Calculated properties

orthorhombic Nb₄AlTe₄ (space group Pbam, No. 55) by r²SCAN+rVV10 → conventional cell volume 948.6 Å³, number of formula units Z 4, volume per atom 26.35 Å³
hexagonal Ti₂GeN (space group P6₃/mmc, No. 194) by r2SCAN → conventional cell volume 102.6 Å³, number of formula units Z 2
tetragonal PdHf₂As₄ (space group P4̄m2, No. 115) by PBEsol → conventional cell volume 127.4 Å³, number of formula units Z 1, volume per atom 18.19 Å³
monoclinic Pd₄LaCaGe₄ (space group C2/m, No. 12) by PBEsol → conventional cell volume (Z = 2) 375.9 Å³
triclinic NiP₂TeO₈ (space group P1̄, No. 2) by r²SCAN+U → conventional cell volume 320.9 Å³, number of atoms in the cell 24
TaW2Sn (space group Ama2) by r²SCAN-L → conventional cell volume (Z = 4) 278.0 Å³
titanium dioxide-II by r²SCAN+rVV10 → conventional cell volume 122.5 Å³, number of atoms in the cell 12
HfZrGe2O8 (space group Pmmm) by r2SCAN → conventional cell volume (12 atoms) 134.0 Å³, volume per atom 11.17 Å³
BiInS3 (space group Pnma) by r²SCAN+rVV10 → conventional cell volume (20 atoms) 477.6 Å³, volume per atom 23.88 Å³
monoclinic ordered Cd₀.₅Hg₀.₅Se (space group Cm, No. 8) by Stillinger-Weber (force field) → conventional cell volume 446.6 Å³, number of atoms in the cell 16, volume per atom 27.91 Å³
orthorhombic NiCoGeSi (space group Pmn2₁, No. 31) by PET-OMat-S (machine-learned potential) → conventional cell volume 101.5 Å³, number of atoms in the cell 8, volume per atom 12.69 Å³
trigonal Th₂Na₃KP₄ (space group P3̄m1, No. 164) by r²SCAN+rVV10 → conventional cell volume 512.0 Å³, number of atoms in the cell 20